Calculated properties

Calculations on orthorhombic Pb2Sn2S2TeSe (Pmm2, no. 25) with PET-MAD-S 1.6 (machine-learned potential) yield a conventional cell volume (16 atoms) of 475.7 Å³ and a volume per atom of 29.73 Å³. Calculations on rhombohedral Gd2UHfO8 (R-3m, no. 166) with r²SCAN yield a conventional cell volume (hexagonal axes, Z = 3) of 451.4 Å³ and a volume per atom of 12.54 Å³. With GGA-PBEsol, we obtain for CdHgSTe (P3m1) a conventional cell volume (4 atoms) of 118.8 Å³. With r2SCAN+rVV10, we obtain for monoclinic YAlSe3 (Pm, no. 6) a conventional cell volume of 277.4 Å³ and a number of atoms in the cell of 10.